DFT results

At the r²SCAN level, Ni4Sc5Ge4Si2 in No. 71 shows a ρλ product along the least favorable axis of 60.0 ×10⁻¹⁶ Ω m².

At the r²SCAN level, TiPr2O5 in No. 62 shows a mean on-site interatomic force constant (IFC) for Pr of 208 N/m, a mean on-site interatomic force constant (IFC) for Ti of 456 N/m and a mean on-site interatomic force constant (IFC) for O of 181 N/m.

According to r2SCAN+U, MgV3S6O24 in No. 1 has a ΔEf of -1.9 eV per atom.

According to r²SCAN, BiZr2Sc2Sb in No. 107 has a zirconium electric field gradient (Vzz) of -2.91 ×10²¹ V/m², a Zr quadrupolar asymmetry parameter ηQ of 0.77, a magnitude of the Zr quadrupole coupling constant of 12.4 MHz, a highest-frequency Zr NQR line of 3.40 MHz, a bismuth electric field gradient (Vzz) of 3.20 ×10²¹ V/m² and a Bi quadrupolar asymmetry parameter ηQ of 0.00.

At the r²SCAN level, Sr2MgPd4Ge3 in P-4m2 shows an absorptive part of the interband relative permittivity at 0.5 eV of 76, an absorptive part of the interband relative permittivity at 0.75 eV of 46, an absorptive part of the interband relative permittivity at 1 eV of 28, an absorptive part of the interband relative permittivity at 1.25 eV of 19, an absorptive part of the interband relative permittivity at 1.5 eV of 17 and an absorptive part of the interband relative permittivity at 2 eV of 9.8.

According to r²SCAN, AlV2B6 in No. 191 has a spectral bandwidth of optical hyperbolicity of 0.00 eV, a C* of 2, a lightness L* of 78, a colour coordinate a* of 2, a colour coordinate b* of 1 and a minimum plasma energy over polarizations of 3.33 eV.

At the r2SCAN+SOC level, Cu3K3As2 in No. 166 (remark: The undoped crystal's own electrons and holes change the coefficient by 10 μV/K or more up to 10¹⁸ per cm³ at 900 K, and the second set's often at heavier doping and lower temperature too. Those values hang on the gap, and on giving electrons and holes the same relaxation time. r2SCAN usually makes a gap too narrow. HSE06 gives these bands a gap of 2.04 eV) shows an a-axis Seebeck coefficient αa (undoped, T = 900 K) of -654 μV/K and an undoped thermopower at 900 K with ∇T along c of -454 μV/K.

According to B3LYP, HfGeO4 in I41/a has a lattice parameter a of 4.888 angstrom and a c-axis lattice parameter of 10.633 angstrom. Experiment gives it a = 4.849 Å (scheelite, X-ray diffraction).

At the r²SCAN level, ScCuSrSe2S in No. 63 shows a ΔEf of -1.8 eV per atom.

At the r2SCAN+rVV10 level, the (0001) surface of Bi4NiTe3 in R3m (no spin) shows a surface energy per unit area of 0.2 J/m2.

According to r2SCAN with HSE06 band edges, a zinc substitutional on copper in GaMg2CuS4 in No. 121 (in the growth environment that most promotes this defect) (remark: further charges may be stable) has a ΔEf(q = +1) with the Fermi energy at the VBM of -1.29 eV and a ΔEf(q = -1) with the Fermi energy at the VBM of 4.45 eV.

At the HSE level, AlLaSr2O5 in No. 46 shows a volume of 14 A^3/atom.

According to r²SCAN, Au2Ag3La4 in No. 164 has a spectral extent of optical hyperbolicity of 0.00 eV and a mean imaginary part of the interband dielectric function from 800 to 2500 nm of 40.

According to r2SCAN with HSE06 band edges, a nickel antisite on the scandium site in Sc2Ni2O7 in No. 227 (chemical potential limit: equilibrium with host decomposition phases) has a ΔEf(q = +3) with the Fermi energy at the VBM of 1.38 eV, a ΔEf(q = +1) with the Fermi energy at the VBM of 0.55 eV, a ΔEf(q = 0) with the Fermi energy at the VBM of 1.25 eV and a ΔEf(q = -1) with the Fermi energy at the VBM of 2.66 eV.

According to r²SCAN, GdCo5 in P6/mmm has a per-atom electron population of the occupied Gd(5d) states of 2.5, an occupied Gd 5d band centre relative to EF of -2.89 eV, a per-atom electron population of the occupied Gd(4f) states of 7.0, an occupied Gd 4f band centre relative to EF of -4.89 eV, a per-atom electron population of the occupied Co(3d) states of 7.7 and an occupied Co 3d band centre relative to EF of -2.85 eV.

According to r²SCAN, the (115) surface of V6O13 in Fmmm (ending in O (out of 5 O) over 4 O (out of 5 O) and V) has an outward relaxation of surface O atoms relative to the slab center of -0.04 angstrom.